First-principles data

Within MACE-MPA-0 (machine-learned potential), MgCd3Se4 (space group P-43m) is found to have a cell volume (8 atoms) of 235.6 Å³ and a volume per atom of 29.45 Å³.

CrCoGe (space group P63/mmc) was studied in DFT-PBEsol, where its unit cell volume equals 70.91 Å³ and its number of atoms in the cell equals 6.

tetragonal CaPd₂P₂ (space group I4/mmm, #139) was studied in r²SCAN+rVV10, where its volume of the unit cell (Z = 2) equals 164.8 Å³.

Within MS-PBEl, orthorhombic HfO₂ (space group Pbcn, #60) is found to have a conventional cell volume of 147.1 Å³ and a number of formula units Z of 4.

cubic Ti₅Os₈Ge₃ (space group Pm3̄m, #221) was studied in DFT (r2SCAN), where its cell volume equals 227.7 Å³ and its number of atoms in the cell equals 16.

Within BKS (force field), alpha-cristobalite SiO2 (space group P41212) is found to have a volume of the conventional unit cell of 158.2 Å³ and a number of atoms in the cell of 12.

NiAs-type MoN was studied in DFT-PBE, where its volume of the conventional unit cell equals 40.29 Å³ and its number of atoms in the cell equals 4.

cubic Ce₂S₃O (space group Pn3̄m, #224) was studied in DFT-PBEsol, where its cell volume (12 atoms) equals 244.8 Å³.